rhombohedral NbSr₃NaO₆ (space group R3̄c, no. 167) was studied in r²SCAN, where its per-axis rms displacement of Na atoms from equilibrium at 0 K equals 0.061 Å, its per-axis rms displacement of Sr atoms from equilibrium at 0 K equals 0.039 Å, its per-axis rms displacement of Nb atoms from equilibrium at 0 K equals 0.032 Å and its per-axis rms displacement of O atoms from equilibrium at 0 K equals 0.059 Å.